{"formula": "YOF", "case": "neutral O vacancy, rhombohedral, charge 0", "xc": "CCSD(T) embedded in RPA+", "remark": "this method missed its lab check", "formation energy (against half a free O2 molecule) [eV]": 7.58}
{"formula": "amorphous O-La-Al (20 at.% La and 20 at.% Al, balance O)", "case": "Cu_i defect, E_F = E_VBM, μ_Cu = E(fcc Cu) per atom, average over sites", "xc": "DFT-r2SCAN", "remark": "the same calculation in HSE06 failed its lab check; a learned potential made the glass", "formation energy (charge +3) [eV]": -1.65, "formation energy (charge +2) [eV]": -1.71, "formation energy (charge +1) [eV]": -0.82, "formation energy (charge 0) [eV]": 2.66, "formation energy (charge -1) [eV]": 5.59}
{"formula": "amorphous O-Si (33.3 at.% Si, balance O)", "case": "P_O defect, averaged over sites, E_F = E_VBM, chemical potentials from black P and the O2 molecule", "xc": "DFT-r2SCAN", "remark": "the same calculation in HSE06 failed its lab check; a learned potential made the glass", "formation energy (charge +1) [eV]": 5.04, "formation energy (charge 0) [eV]": 6.70, "formation energy (charge -1) [eV]": 10.72}
{"formula": "amorphous O-Hf (33.3 at.% Hf, balance O)", "case": "Al_Hf defect, site-averaged, E_F at VBM, μ from fcc Al and hcp Hf", "xc": "DFT-r2SCAN", "remark": "the same calculation in HSE06 failed its lab check; a learned potential made the glass", "formation energy (charge 0) [eV]": 3.94, "formation energy (charge -1) [eV]": 4.36}
{"formula": "amorphous Al-N (50 at.% N, balance Al)", "case": "Yb_Al defect, averaged over sites, Fermi level at the valence band maximum, both Yb and Al referenced to their fcc phases", "xc": "DFT-r2SCAN", "remark": "the same calculation in HSE06 failed its lab check in oxides; a learned potential made the glass", "formation energy (charge +1) [eV]": 1.37, "formation energy (charge 0) [eV]": 1.31, "formation energy (charge -1) [eV]": 3.17}
{"formula": "amorphous O-Zr-Si (16.7 at.% Zr and 16.7 at.% Si, balance O)", "case": "N_O defect, site average at E_F = E_v, μ values from the N2 and O2 molecules", "xc": "DFT-HSE06", "remark": "this method failed its lab check; a learned potential made the glass", "formation energy (charge +1) [eV]": 3.32, "formation energy (charge 0) [eV]": 5.31, "formation energy (charge -1) [eV]": 7.50}